formula & symmetry & method & worst-axis resistivity scaling figure of merit ρ0 × λ [×10⁻¹⁶ Ω m²] \\
\hline
AuBaGeMg₂ & #107 & r2SCAN & 19.9 \\